Calculated properties

crystal; space group; theory; result
monoclinic SrMnTi(PO₄)₃; Cc, monoclinic; r²SCAN+U; "electron density of states mass 1.4 m_e; effective density of conduction states at 300 K 4.4e+19 per cm³; distance to the next conduction band of its spin 0.49 eV; distance to the conduction bottom of the other spin 0.98 eV; hole mass 2.2 m_e; hole density of states mass 1.5 m_e"
cubic NdAu₂In; Fm3̄m, cubic; r2SCAN; phonon-limited resistivity at 300 K 33.0 μΩ cm
orthorhombic PtS₂; Cmmm, orthorhombic; r²SCAN+rVV10; net magnetic moment 0.00 μB/atom
AgBr(100) [Fm3̄m] deposited on LiO(101̄2) [P6₃/mmc]; -; r²SCAN+rVV10 with HSE06 band edges; "valence offset (film less substrate) 0.549 eV; conduction offset (film less substrate) -1.87 eV"
monoclinic Pd₄AuSn; C2/m, monoclinic; r²SCAN+D3(BJ)+SOC; volume 15.8 Å³/atom
tetragonal Sr₂MgMoO₆; -; r2SCAN; "percent change of axes for 1 percent of volume (a) 0.35; percent change of axes for 1 percent of volume (c) 0.30"
tetragonal Sr₂LaSnO; P4/mmm, tetragonal; r²SCAN+rVV10; computed band gap 0.00 eV
monoclinic Ba₂CuMoO₆; C2, monoclinic; r²SCAN+U; "Neel temperature 5.7 K; mean field temperature 18 K; Curie Weiss temperature -10 K; magnon bandwidth 9.4 meV; fastest magnon speed 5.1 km/s; slowest magnon speed 1.2 km/s"